Simulation summary

Within PW91, germanium (Ge) (+1.5% (001) biaxial strain, out-of-plane dimension fixed) (remark: doubtful) is found to have a DOS near EF (about ±0.2 eV) of 0.039 states/eV per atom.